First-principles data

r²SCAN+rVV10 gives tetragonal Cs$_4$Li$_3$CuSe$_2$S$_2$(001) surface in P$\bar{4}$m2 a surface semilocal ionization energy of 1.38 eV and a surface electron affinity E$_{ea}$ calculated with a semilocal XC functional of -0.41 eV.